| Compound | Space group | Case | Theory | Remark | Result |
|---|---|---|---|---|---|
| Sn<sub>3</sub>Rh<sub>4</sub>As | Pm, monoclinic | nickel dopant on a rhodium site (next to 1 As, 2 Rh and 5 Sn), 1/16 substitution | AM05 | - | N(E) within ~0.4 eV of E<sub>F</sub> 0.432 states/eV per atom |
| Al<sub>3</sub>CoLa | Pnma, orthorhombic | - | r2SCAN | - | slope of ln(magnetic moment) vs. ln(volume) 7.71; bulk modulus of elasticity 68.6 GPa |
| Ga<sub>3</sub>Pd<sub>4</sub>Sr<sub>2</sub> | Cmce, orthorhombic | - | r2SCAN | - | E<sub>f</sub> -0.7 eV atom⁻¹ |
| AcMg6In2 | P4/mmm | - | r2SCAN | - | reflectivity for light of wavelength 450 nm 74 %; reflectivity for light of wavelength 550 nm 71 %; reflectivity for light of wavelength 633 nm 73 %; reflectivity for light of wavelength 650 nm 73 % |
| C3H3MnNaO6 | P213 | - | r2SCAN+U+rVV10 | - | E<sub>f</sub> -1.3 eV atom⁻¹ |
| In<sub>2</sub>AuAgO<sub>4</sub> | P-6m2, hexagonal | silver antisite on the indium site, atomic chemical potentials pinned by the products of host decomposition | r2SCAN with HSE06 band edges | further charges may be stable | E<sub>form</sub> at the VBM (q = -1) 1.14 eV; E<sub>form</sub> at the VBM (q = -2) 2.48 eV |
| TlPd<sub>5</sub>P | P4/mmm, tetragonal | - | PBEsol with spin–orbit coupling | - | electrical resistivity along the a axis at 300 K 16 micro-ohm cm; ρ<sub>c</sub>(300 K) 9.2 micro-ohm cm |
| Sn<sub>2</sub>PdAg<sub>5</sub> | I4/mmm, tetragonal | - | PET-OMAD-S (machine-learned potential) | - | E<sub>f</sub> -0.1 eV atom⁻¹ |